Simulation summary

## filled skutterudite LaRu<sub>4</sub>As<sub>12</sub> (Im-3)
DFT-r2SCAN results
field gradient's asymmetry (As): 0.43
quadrupole coupling size (As): 108 MHz
highest NQR line (As): 55.4 MHz

## cubic Ca<sub>3</sub>PCl<sub>3</sub> (Pm-3m)
r2SCAN+rVV10 results
field gradient's asymmetry (Cl): 0.00
quadrupole coupling size (Cl): 9.52 MHz
highest NQR line (Cl): 4.76 MHz

## monoclinic Hg<sub>3</sub>HfSe<sub>2</sub>Cl<sub>6</sub> (P2<sub>1</sub>/c)
r2SCAN+rVV10 results
field gradient's asymmetry (Hf): 0.66
field gradient Vzz (Se): -12.3 ×10²¹ V/m²
field gradient's asymmetry (Se): 0.21

## AgCuHgGeSe4 (I-4)
r2SCAN+rVV10 results
field gradient's asymmetry (Ge): 0.00
field gradient Vzz (Se): 26.7 ×10²¹ V/m²
field gradient's asymmetry (Se): 0.61